Calculated properties

Task: estimate the DFT (r2SCAN) result for Ga2In6Sb5PAs2 in Cm.
Answer: mean separation ⟨d⟩ between phosphorus and its 4 closest neighbors 2.584 Å and mean separation ⟨d⟩ between antimony and its 4 closest neighbors 2.768 Å